DFT results

When As1 F1 Hf1 O4 in C2/m is calculated with r2SCAN shifted to the HSE06 gap, the refractive index at 589 nm (along b) is 1.77, the refractive index at 589 nm (at 11° from a) is 1.81 and the refractive index at 589 nm (at 28° from c) is 1.83.

We ran r2SCAN shifted to the HSE06 gap on Eu1 F1 H1 O1 in C2/m and found that its refractive index at 589 nm (at 33° from a) is 2.01, its refractive index at 589 nm (at 48° from c) is 2.21 and its refractive index at 589 nm (along b) is 2.21.

We ran r2SCAN+rVV10 shifted to the HSE06 gap on C18H22NiO14 in P-1 and found that its refractive index at 589 nm (at 52° from a) is 1.50, its refractive index at 589 nm (at 43° from a) is 1.87 and its refractive index at 589 nm (at 37° from b) is 1.91.

We ran r2SCAN shifted to the HSE06 gap on As2 Mg1 in I4_122 and found that its refractive index at 589 nm (across c) is 3.69 and its refractive index at 589 nm (along c) is 3.62.

We ran r2SCAN+rVV10 shifted to the HSE06 gap on Ag3 S1 Se3 Ta1 in R3m and found that its refractive index at 589 nm (across c) is 2.58 and its refractive index at 589 nm (along c) is 2.56.

We ran r2SCAN+rVV10 shifted to the HSE06 gap on Cl8 Li2 Sr1 Th1 in P2/m and found that its refractive index at 589 nm (at 43° from a) is 1.71, its refractive index at 589 nm (along b) is 1.74 and its refractive index at 589 nm (at 40° from c) is 1.76.

When lanthanum heptatantalate in P-6c2 is calculated with r2SCAN shifted to the HSE06 gap, the refractive index at 589 nm (across c) is 2.19 and the refractive index at 589 nm (along c) is 2.27.

We ran r2SCAN+U+rVV10 shifted to the HSE06 gap on MnCl2·H2O in Pnma and found that its refractive index at 589 nm (along a) is 1.74, its refractive index at 589 nm (along b) is 1.73 and its refractive index at 589 nm (along c) is 1.72.